compound	symmetry	method	result
LaAu5Zn	I-4m2	HSE12s+SOC	cell volume 274.1 Å³; number of formula units Z 2; volume per atom 19.58 Å³
CaAl2Si2-type Mg2BaAs2	No. 164	r²SCAN+rVV10	volume of the unit cell (5 atoms) 133.7 Å³
calcium gallium protactinium oxide (Ca2GaPaO6)	No. 14	r²SCAN	volume of the unit cell (Z = 2) 256.0 Å³; volume per atom 12.80 Å³
Ti2Si2WC5	No. 156	GGA-PBEsol	unit cell volume 118.5 Å³; number of atoms in the cell 10
HgZnSTe	Cm	N12	volume of the conventional unit cell (16 atoms) 427.1 Å³; volume per atom 26.70 Å³
Ta-Nb-Ni compound Ta8Nb2Ni	No. 12	GGA-PBEsol	unit-cell volume (22 atoms) 373.8 Å³; volume per atom 16.99 Å³
Ru2NiSi2	I4mm	GGA-PBEsol	cell volume (Z = 2) 119.9 Å³
lanthanum cobalt aluminum oxide (La2CoAlO6)	No. 148	GGA-PBEsol	unit cell volume (hexagonal axes, Z = 3) 322.0 Å³
sodium silver sulfide (NaAgS)	No. 187	GGA-PBEsol	unit-cell volume (Z = 1) 62.35 Å³
Sr2OCN2	No. 166	r²SCAN+rVV10	unit cell volume (hexagonal axes, Z = 3) 300.2 Å³
weberite-type calcium pyroantimonate	-	r²SCAN+rVV10	volume of the conventional unit cell 554.8 Å³; number of formula units Z 4
rubidium tribromide (RbBr3)	No. 58	r²SCAN	unit cell volume (Z = 2) 308.3 Å³
HfZr2O	Cmmm	MACE-MPA-0 (machine-learned potential)	unit cell volume (8 atoms) 137.1 Å³
PbPuAs2O8	No. 12	r²SCAN	volume of the unit cell (24 atoms) 385.4 Å³
FeCuSeTe	No. 25	rev-vdW-DF2	volume of the unit cell (4 atoms) 84.19 Å³
Fe2P-type dimanganese phosphide	-	r²SCAN+rVV10	volume of the unit cell 110.3 Å³; number of atoms in the cell 9